PET-MAD-S 1.6 (machine-learned potential) run on MgPb2SSe2 (space group Cmc21) finished: unit cell volume = 662.7 Å³, number of atoms in the cell = 24, volume per atom = 27.61 Å³
r2SCAN run on La2CuZn4 (space group P4/nmm) finished: unit cell volume (14 atoms) = 286.0 Å³
r2SCAN+rVV10 run on Ti4NiAl5 (space group P4/mmm) finished: unit cell volume (10 atoms) = 150.9 Å³, volume per atom = 15.09 Å³
PET-OMat-S (machine-learned potential) run on CdPbSe2 (space group P4/mmm) finished: unit cell volume (Z = 1) = 108.2 Å³, volume per atom = 27.04 Å³
LDA run on Co2NiSi6 (space group P-3m1) finished: unit cell volume (9 atoms) = 111.6 Å³
PBEsol run on Cs2MnF2Cl4 (space group I4/mmm) finished: unit cell volume (18 atoms) = 478.0 Å³
rVV10 run on LiSe8 (space group P-1) finished: unit cell volume = 239.0 Å³, number of atoms in the cell = 9
PBEsol run on Cs2PdS2 (space group Immm) finished: unit cell volume = 279.4 Å³, number of formula units Z = 2
r2SCAN run on Pb3Zn2O8 (space group C2/m) finished: unit cell volume (26 atoms) = 350.5 Å³, volume per atom = 13.48 Å³
PBE run on Hf4Ta3 (space group Imm2) finished: unit cell volume = 289.7 Å³, number of formula units Z = 2
PBEsol run on YHf2B6 (space group R-3m) finished: unit cell volume (hexagonal axes) = 279.5 Å³, number of atoms in the cell = 27, volume per atom = 10.35 Å³
HSE06 run on NaBaCdBi (space group P4/nmm) finished: unit cell volume = 274.9 Å³, number of atoms in the cell = 8
MS-PBEl run on potassium monouranate (space group Cmmm) finished: unit cell volume (14 atoms) = 311.4 Å³
PBE run on columbium (space group Im-3m) finished: unit cell volume (2 atoms) = 36.14 Å³
r2SCAN run on B2 ScMg finished: unit cell volume (2 atoms) = 46.58 Å³
vdW-DF3-opt1 run on Pt2Te2ClF3 (space group P1) finished: unit cell volume = 154.0 Å³, number of formula units Z = 1, volume per atom = 19.25 Å³
HSE06 run on CaLaAuGa (space group F-43m) finished: unit cell volume (Z = 4) = 414.9 Å³
r2SCAN run on Ca2MgZn3Si4 (space group P-4m2) finished: unit cell volume = 187.0 Å³, number of atoms in the cell = 10
PET-OMAD-S+D3(BJ) (machine-learned potential) run on Bi2SbAsSe2Te4 (space group Pm) finished: unit cell volume = 279.6 Å³, number of atoms in the cell = 10
HSE06 run on Ca2TiGeO6 (space group R3) finished: unit cell volume (hexagonal axes) = 354.6 Å³, number of formula units Z = 3, volume per atom = 11.82 Å³
PBEsol run on Zr6MoWN12 (space group Cm) finished: unit cell volume = 488.0 Å³, number of formula units Z = 2
BEEF-vdW run on MnNiTe4 (space group P2/m) finished: unit cell volume = 154.3 Å³, number of atoms in the cell = 6
r2SCAN run on Ti2TaWB4 (space group Pmm2) finished: unit cell volume (8 atoms) = 84.32 Å³
PBEsol run on GeZr2NbO8 (space group P-4m2) finished: unit cell volume (12 atoms) = 129.5 Å³, volume per atom = 10.79 Å³